Within r2SCAN+rVV10, CsTi3Te3 in P63/m (remark: the magnetic order is undecided) is found to have a magnetic moment of 5.00 μB/formula unit.
CdS in Cmmm was studied in r2SCAN meta-GGA, where its magnetic moment equals 0.00 μB/formula unit.
FePt<sub>3</sub> in R-3m was studied in r2SCAN+rVV10 (remark: another spin order may be lower), where its magnetic moment equals 4.03 μB/formula unit.
Within DFT (PBEsol), ScCo<sub>2</sub>Ga<sub>3</sub> in P6/mmm is found to have a magnetic moment of 0.00 μB/formula unit.
K<sub>2</sub>OsBr<sub>6</sub> in I4/mmm was studied in r2SCAN meta-GGA, where its magnetic moment equals 0.00 μB/formula unit.
Gd<sub>3</sub>Sc<sub>5</sub>O<sub>12</sub> in Ia-3d was studied in r2SCAN meta-GGA, where its magnetic moment equals 0.00 μB/formula unit.
SrZnVO4 in I4mm was studied in DFT (PBE) (remark: another spin order may be lower), where its magnetic moment equals 0.76 μB/formula unit.
Hf<sub>16</sub>Ni<sub>31</sub>HgAl<sub>16</sub> in I-43m was studied in r2SCAN meta-GGA, where its magnetic moment equals 0.00 μB/formula unit.
Within DFT (PBEsol), Ti<sub>6</sub>VSiC<sub>4</sub> in P-6m2 (remark: another spin order may be lower) is found to have a magnetic moment of 0.56 μB/formula unit.
Within r2SCAN meta-GGA, Ru<sub>3</sub>Sb in P6<sub>3</sub>/mmc is found to have a magnetic moment of 1.5 μB/formula unit.
Within r2SCAN+U, ScMo<sub>2</sub>O<sub>6</sub> in P2<sub>1</sub> is found to have a magnetic moment of 0.00 μB/formula unit.
Within r2SCAN+U, Ra<sub>2</sub>CrWO<sub>6</sub> in I4/mmm is found to have a magnetic moment of 0.00 μB/formula unit.
K2CuMnF6 in Cmmm was studied in r2SCAN+U, where its magnetic moment equals 4.0 μB/formula unit.
Within r2SCAN meta-GGA, NiCrN<sub>2</sub> in I-42d is found to have a magnetic moment of 0.00 μB/formula unit.
Within HSE06 hybrid DFT, Y<sub>2</sub>Mn<sub>3</sub>NiSi<sub>4</sub> in P-4m2 (remark: another spin order may be lower) is found to have a magnetic moment of 11.80 μB/formula unit.
SrInCoO<sub>4</sub> in P-6 was studied in PBE+U (remark: another spin order may be lower), where its magnetic moment equals 1.3 μB/formula unit.
AgScSe<sub>2</sub> in P2<sub>1</sub>2<sub>1</sub>2<sub>1</sub> was studied in r2SCAN meta-GGA, where its magnetic moment equals 0.00 μB/formula unit.
Zn<sub>15</sub>Hf<sub>16</sub>OsO<sub>48</sub> in R3 was studied in HSE06 hybrid DFT, where its magnetic moment equals 0.00 μB/formula unit.
Within r2SCAN meta-GGA, MnCoPd2Ni8 in I4mm (remark: another spin order may be lower) is found to have a magnetic moment of 11.99 μB/formula unit.
MnC4N6 in P42/mnm was studied in r2SCAN meta-GGA (remark: not the ground state), where its magnetic moment equals 5.00 μB/formula unit.
CaBe<sub>13</sub> in Fm-3c was studied in r2SCAN meta-GGA, where its magnetic moment equals 0.00 μB/formula unit.
FeCoNiSi2P4 in P-1 was studied in r2SCAN meta-GGA (remark: the magnetic order is undecided), where its magnetic moment equals 0.00 μB/formula unit.
Within r2SCAN meta-GGA, CeTiGe<sub>2</sub> in Pbcm is found to have a magnetic moment of 0.00 μB/formula unit.
Li7Hg in Pm-3 was studied in DFT (PBEsol), where its magnetic moment equals 0.00 μB/formula unit.